{"compound": "tetragonal Ba3AlO5", "space_group": "I4/mcm", "method": "r2SCAN", "formation energy [eV/atom]": -2.84}
{"compound": "IrPdIn2", "space_group": "Fm-3m", "method": "r2SCAN", "formation energy [eV/atom]": -0.34}
{"compound": "tetragonal V2SbO6", "space_group": "P42/mnm", "method": "r2SCANh", "formation energy [eV/atom]": -2.34}
{"compound": "rhombohedral Ag2SnSb2", "space_group": "R-3m", "method": "PBEsol", "formation energy [eV/atom]": 0.11}
{"compound": "Sr3Ca2Pd2", "space_group": "C2/m", "method": "r2SCAN", "formation energy [eV/atom]": -0.41}
{"compound": "orthorhombic HfAl2Si", "space_group": "Cmcm", "method": "HSE06", "formation energy [eV/atom]": -0.36}
{"compound": "cubic SrTiO3", "space_group": "Pm-3m", "experimental value": "formation enthalpy = -1680.7 kJ/mol, or -3.4839 eV/atom (298 K)", "method": "r2SCAN+U", "formation energy [eV/atom]": -3.46}
{"compound": "cubic IrRuCuAl", "space_group": "F-43m", "method": "RPA@r2SCAN", "formation energy [eV/atom]": -0.22}
{"compound": "rhombohedral Al5NP3As", "space_group": "R3m", "method": "LDA", "formation energy [eV/atom]": -0.61}
{"compound": "LaYZnIn", "space_group": "F-43m", "method": "r2SCAN", "formation energy [eV/atom]": -0.48}
{"compound": "monoclinic Cs2HfCl4F2", "space_group": "C2/m", "method": "r2SCAN+rVV10", "formation energy [eV/atom]": -2.85}
{"compound": "cubic Tl8Al6Si6O24ClF", "space_group": "P23", "method": "r2SCAN", "formation energy [eV/atom]": -2.58}